- Al3 Ga1 In3 N7 [R3m], neutral In interstitial (In_{i}), 42-atom supercell: LDA (remark: doubtful) net μ_spin per cell 0.000 μ_B, maximum spin magnetic moment on a single atom 0.000 μ_B
- In1 Pt6 Ti1 [P4/mmm]: r2SCAN worst-axis ρ_0λ 17.8 ×10⁻¹⁶ Ω m²
- Ba1 Ca2 Mg1 O8 Si2 [P-3]: r2SCAN bulk elastic modulus 115 GPa
- Y5Sb3 [P63/mcm]: r2SCAN+rVV10 (remark: metallic, and in good metals electrons carry most of the heat) Pugh's ductility index (B/G) 1.67, P-wave velocity V_P 4.58 km s⁻¹, transverse elastic wave velocity v_t 2.64 km s⁻¹, average elastic wave velocity v_m 2.94 km s⁻¹, Debye temperature θ_D 290 K, κ_min 0.61 W m-1 K-1
- H3 Mg1 Ni2 [Cmce]: r2SCAN + spin-orbit coupling (remark: The undoped crystal's own electrons and holes change the coefficient by 10 μV/K or more up to 10²⁰ per cm³ at 300 K, up to 10²¹ at 600 K and up to 10²¹ at 900 K, and the second set's often at heavier doping and lower temperature too. Those values hang on the overlap, and on giving electrons and holes the same relaxation time. r2SCAN can close a real gap) a-axis Seebeck coefficient α_a (undoped, T = 300 K) -3 uV/K, a-axis Seebeck coefficient α_a (undoped, T = 600 K) -6 uV/K, a-axis Seebeck coefficient α_a (undoped, T = 900 K) -10 uV/K, Seebeck tensor component S_bb at 300 K without doping 14 uV/K, Seebeck tensor component S_bb at 600 K without doping 31 uV/K, Seebeck tensor component S_bb at 900 K without doping 48 uV/K
- Nb3Ni3C [Fd-3m]: r2SCAN local magnetic moment on Nb 0.08 μ_B
- ScMg2Pt [Cmcm]: r2SCAN average Bader charge of Sc 1.47 e, average Bader charge of Mg 1.26 e, average Bader charge of Pt -3.88 e
- Ag1 Mg1 Pd1 [P63/mmc]: r2SCAN color coordinate L* 83, CIE a* 14, b* coordinate in CIELAB colour space 13, CIELAB chroma C* 19
- SiSeS [C2/m]: r2SCAN+rVV10 and r2SCAN Fröhlich α (electrons) 0.637, electron polaron stabilization energy 39 meV, polaron mass for electrons 0.94 mₑ, α_h 0.784, binding energy of the hole polaron 48 meV, polaron effective mass m_p* (holes) 1.7 mₑ
- Co3 Ge2 Mn1 [P-3m1]: r2SCAN G-modulus 66 GPa
- Ba1 O8 P2 Zn2 [P21/c]: r2SCAN √⟨u²⟩ per Cartesian component for Ba at 0 K 0.040 Å, √⟨u²⟩ per Cartesian component for Zn at 0 K 0.045 Å, √⟨u²⟩ per Cartesian component for P at 0 K 0.043 Å, √⟨u²⟩ per Cartesian component for O at 0 K 0.063 Å
- ZrGa2-type TiAl2, sheared by +4.5% between the [100] and [001] axes: r2SCAN (remark: without LO-TO splitting) highest phonon wavenumber at q = 0 (without LO–TO splitting) 383 cm^-1
- Ni1 O7 P2 Zn1 [P-1]: r2SCAN+U O 2p PDOS per atom integrated over occupied states 5.1, VBM-referenced center of mass of the occupied O 2p partial DOS -3.33 eV
- C6H6Br2O3 [C2/c]: r2SCAN+rVV10 E above hull 215 meV atom⁻¹, cohesive energy 4.62 eV per atom, theoretical density 2.34 g/cc
- Li1 Na2 P7 [P-1]: HSE06 calculated minimum direct energy gap 2.88 eV
- Th2ZrB6C3 [P6/mmm]: r2SCAN Th 6d contribution to N(E_F) in states per eV per Th atom 0.14, Th 5f contribution to N(E_F) in states per eV per Th atom 0.25, Zr 4d contribution to N(E_F) in states per eV per Zr atom 0.94, B 2p contribution to N(E_F) in states per eV per B atom 0.10, C 2p contribution to N(E_F) in states per eV per C atom 0.22
- Mg3 Sb2 [P-3m1]: rVV10 formation enthalpy -0.3 eV per atom; vs observed: formation enthalpy -300.1 kJ/mol, or -0.6221 eV/atom
- Bi1 O8 Pt3 [P63mc]: r2SCAN bulk elastic modulus 99 GPa
- Ca1 Cs2 O6 P2 [R-3m]: r2SCAN shifted to the HSE06 gap photon energy at which the direct absorption coefficient reaches 1 μm⁻¹ 7.31 eV, calculated onset–gap separation (E_onset − E_gap) 0.71 eV, photon energy at which the direct absorption coefficient reaches 10 μm⁻¹ 7.55 eV, α_dir(589 nm) 0.00 per μm, ideal solar cell efficiency η (thickness L = 0.5 μm, direct absorption) 0.0 %
- Sr2CdO3 [P-3m1], (10-10) surface, 15.4 Å film: PBEsol (remark: doubtful: the cells may differ in a second way, such as a distortion that only some of them made, so their differences needn't come from the stated change) conduction band minimum below the vacuum level 2.2 eV
- Ba4P2O [Cmce]: r2SCAN+rVV10 E above hull 0.0 meV atom⁻¹, cohesive energy 4.41 eV per atom, theoretical density 4.74 g/cc
- Cl5 Fe1 La4 [C2/m]: r2SCAN+rVV10 cell volume per atom 26 Å³/atom
- Se5 Sn1 Sr2 Zn1 [Cmc21]: r2SCAN+rVV10 average QTAIM atomic volume of Sr 19.3 Å3, average QTAIM atomic volume of Zn 14.4 Å3, average QTAIM atomic volume of Sn 17.4 Å3, average QTAIM atomic volume of Se 32.8 Å3
- Au1 Ba1 Mg2 Pt1 [I4mm]: PBEsol electrical resistivity at 300 K 13 μΩ cm